{"compound": "Zn2PBr", "space_group": "P-4m2", "method": "GGA-PBEsol", "unit cell volume (4 atoms) [Å³]": 91.00, "volume per atom [Å³]": 22.75}
{"compound": "Li3SbS3", "space_group": "R3c", "method": "r2SCAN+rVV10", "unit cell volume (hexagonal axes) [Å³]": 820.7, "number of atoms in the cell": 42}
{"compound": "LaFeCo2", "space_group": "R-3m", "method": "GGA-PBEsol", "unit cell volume (hexagonal axes) [Å³]": 203.0, "number of atoms in the cell": 12}
{"compound": "MgO", "space_group": "Fm-3m", "method": "revTPSS", "unit cell volume (Z = 4) [Å³]": 75.44}
{"compound": "CaCrNiP2", "space_group": "F222", "method": "GGA-PBEsol", "unit cell volume [Å³]": 295.2, "number of atoms in the cell": 20}
{"compound": "Nb10Pb7", "space_group": "P-31m", "method": "TM", "unit cell volume (Z = 1) [Å³]": 351.5}
{"compound": "La3CuHfS7", "space_group": "P6_3", "method": "r²SCAN", "unit cell volume [Å³]": 578.9, "number of atoms in the cell": 24}
{"compound": "C6H6Ga2F2O4", "space_group": "P-1", "method": "HSE06+D3", "unit cell volume [Å³]": 216.1, "number of atoms in the cell": 20}
{"compound": "FeSb2", "space_group": "I4/mcm", "method": "rVV10", "remark": "not the ground state; doubtful", "unit cell volume [Å³]": 252.2, "number of formula units Z": 4}
{"compound": "Sr2La2Ag2SeS5", "space_group": "Cm", "method": "r²SCAN", "unit cell volume (24 atoms) [Å³]": 616.2}
{"compound": "Ba5ZnCd5", "space_group": "Amm2", "method": "r²SCAN", "unit cell volume (Z = 2) [Å³]": 781.3, "volume per atom [Å³]": 35.51}
{"compound": "Ge3AsP2", "space_group": "C2/m", "method": "r²SCAN", "unit cell volume [Å³]": 566.2, "number of formula units Z": 4}
{"compound": "Ca6Pd2Ge", "space_group": "P-62m", "method": "r²SCAN", "unit cell volume [Å³]": 248.2, "number of atoms in the cell": 9}
{"compound": "CrRh2Pt", "space_group": "P4/mmm", "method": "r²SCAN", "unit cell volume [Å³]": 55.96, "number of formula units Z": 1}
{"compound": "Sc2PdGa3", "space_group": "Fmmm", "method": "r²SCAN", "unit cell volume (48 atoms) [Å³]": 839.0, "volume per atom [Å³]": 17.48}
{"compound": "CuAu-ordered AlGaN2", "method": "GGA-PBE", "unit cell volume (4 atoms) [Å³]": 44.78}
{"compound": "CoCl2", "space_group": "I-42d", "method": "GGA-PBE", "remark": "not the ground state", "unit cell volume [Å³]": 333.8, "number of formula units Z": 4}
{"compound": "Zr2PdSb3", "space_group": "P-4m2", "method": "HISS", "unit cell volume (6 atoms) [Å³]": 132.9}
{"compound": "zinc-blende GaSb", "space_group": "F-43m", "method": "HSE", "unit cell volume (8 atoms) [Å³]": 231.4}
{"compound": "TiTeSe4O12", "space_group": "P-1", "method": "GGA-PBEsol", "unit cell volume [Å³]": 271.0, "number of formula units Z": 1, "volume per atom [Å³]": 15.05}
{"compound": "RuCoH3", "space_group": "Cmcm", "method": "MACE-MPA-0 (machine-learned potential)", "unit cell volume [Å³]": 136.7, "number of atoms in the cell": 20}
{"compound": "cubic CrN", "method": "GGA-PBEsol", "remark": "not the ground state", "unit cell volume [Å³]": 66.60, "number of formula units Z": 4}
{"compound": "GaSiO2(BO3)", "space_group": "C2/c", "method": "r²SCAN", "unit cell volume [Å³]": 880.0, "number of formula units Z": 8}
{"compound": "LiNbO3-type ZnGeO3", "space_group": "R3c", "method": "MACE-MPA-0 (machine-learned potential)", "unit cell volume (hexagonal axes, 30 atoms) [Å³]": 298.3}